zinc(0001)/layered boron nitride-structured boron nitride (0001) interface / r2SCAN+rVV10 with HSE06 band edges / electron injection barrier 2.88 eV
monoclinic zirconia(111) with a LaRh(010) overlayer / r2SCAN+rVV10 with HSE06 band edges (remark: this method failed a lab check: a barrier's change between two metals on one substrate) / electron injection barrier 0.95 eV / hole injection barrier 4.25 eV
gallium nitride with a Ta2Ti2O9 overlayer / r2SCAN with hybrid band edges (remark: a learned potential made the glass; this method failed a lab check: barrier for electrons) / electron injection barrier 0.936 eV
titanium dioxide (112) [I41/amd] with a niobium-tin(100) overlayer / r2SCAN+rVV10 with HSE06 band edges (remark: this method failed a lab check: a barrier's change between two metals on one substrate) / electron injection barrier 0.181 eV / hole injection barrier 3.41 eV
amorphous Si1O0.8N0.8 on monolayer WSe2 / r2SCAN with hybrid band edges (remark: a learned potential made the glass; this method failed its lab check) / electron injection barrier 1.85 eV / hole injection barrier 2.815 eV
zirconium monosilicide/gallium phosphide (100) stack / r2SCAN with HSE06 band edges (remark: this method failed a lab check: a barrier's change between two contacts on one III–V crystal; this method failed a lab check: a barrier's change between two nitrides or other such compounds on Si or Ge) / electron injection barrier 1.05 eV / hole injection barrier 1.19 eV
Ti2Ga3/AlGaSb2(110) stack / r2SCAN with HSE06 band edges (remark: this method failed its lab check) / electron injection barrier 0.48 eV / hole injection barrier 0.37 eV
platinum silicide/gallium phosphide (100) stack / r2SCAN with HSE06 band edges (remark: this method failed a lab check: a barrier's change between two contacts on one III–V crystal; this method failed a lab check: a barrier's change between two nitrides or other such compounds on Si or Ge) / electron injection barrier 1.44 eV / hole injection barrier 0.796 eV
In(101) on BeO(11−20) (wurtzite structure) / r2SCAN+rVV10 with HSE06 band edges / electron injection barrier 4.81 eV
tantalum/In2AsP(001) stack / r2SCAN with HSE06 band edges (remark: this method failed a lab check: a barrier's change between two contacts on one III–V crystal; this method failed a lab check: a barrier's change between two nitrides or other such compounds on Si or Ge) / electron injection barrier 0.0705 eV / hole injection barrier 0.680 eV
Rh2Si/InGaP2(001) stack / r2SCAN with HSE06 band edges (remark: this method failed a lab check: a barrier's change between two contacts on one III–V crystal; this method failed a lab check: a barrier's change between two nitrides or other such compounds on Si or Ge) / electron injection barrier 1.03 eV / hole injection barrier 0.70 eV
Pm-3m NiAl(111) on I4/m Ga2Te5(100) / r2SCAN+rVV10 with HSE06 band edges (remark: this method failed a lab check: a barrier's change between two metals on one substrate) / electron injection barrier 0.243 eV / hole injection barrier 1.25 eV